a film of Si(100) on PdSe<sub>2</sub>(001) was studied in r²SCAN+rVV10, where its work per unit area to separate the interface into two free surfaces equals 1.41 J/m², its d<sub>min</sub> (film–substrate) equals 2.29 Å and its interface dipole Δ equals -0.07 eV. SnTe<sub>2</sub>S<sub>6</sub> (#12) was studied in r²SCAN+rVV10, where its V<sub>zz</sub> at the Sn nucleus equals -8.19 ×10²¹ V/m², its EFG asymmetry parameter η at the Sn site equals 0.25, its V<sub>zz</sub> at the Te nucleus equals 2.96 ×10²¹ V/m² and its EFG asymmetry parameter η at the Te site equals 0.90. Pd<sub>3</sub>As<sub>2</sub>S<sub>8</sub> (#164) (T = 300 K) was studied in r²SCAN+rVV10, where its lattice thermal conductivity κ<sub>L</sub> of an individual 100 nm crystallite along the a axis equals 1.6 W/m·K, its κ<sub>L</sub> ∥ b (within one 100 nm grain) equals 1.6 W/m·K and its c-axis lattice thermal conductivity of a single 100 nm grain equals 1.1 W/m·K. Within DFT-r2SCAN, SrAuZn<sub>11</sub> (#12) is found to have a hyperbolic spectral bandwidth Δ(ħω) of 0.00 eV and a ⟨ε<sub>2</sub>^inter⟩ (800–2500 nm) of 55. A Ta monovacancy (V<sub>Ta</sub>) in TaRuAs (#216) (under the most favorable growth conditions for the defect) was studied in r²SCAN with HSE06 band edges, where its defect formation energy at the valence band maximum (q = -3) equals 4.89 eV. Within WC, BaAg<sub>2</sub>Te<sub>2</sub> (#164) is found to have an orientationally averaged effective hole mass (harmonic average) of 0.189 m₀. Ba<sub>2</sub>Ga<sub>5</sub>Ge (#63) was studied in DFT-r2SCAN, where its V<sub>zz</sub> at the Ge nucleus equals -9.23 ×10²¹ V/m², its EFG asymmetry parameter η at the Ge site equals 0.54, its Ge NQCC (absolute value) equals 43.8 MHz and its highest Ge NQR frequency equals 7.12 MHz. K<sub>2</sub>Mo<sub>3</sub>O<sub>10</sub> (#15) was studied in r²SCANh, where its lattice constant a equals 13.996 Å, its length of lattice vector b equals 7.927 Å, its lattice parameter c equals 8.880 Å and its β equals 98.97 degrees.